Computed values

| Compound | Symmetry | Method | Unscreened Drude plasma frequency ħω_p [eV] | Minimum unscreened plasma energy over polarizations [eV] | Lowest volume plasmon energy E_p [eV] | Quasi-static Q_LSPR (−ε_1/ε_2) at 633 nm | α_s (opaque sample) [%] | T_lum (film thickness 10 nm) [%] |
|---|---|---|---|---|---|---|---|---|
| Ca2Pd4Bi3 | Cmce | r²SCAN | 3.24 | 3.18 | 11.63 | 0.29 | 42 | 34 |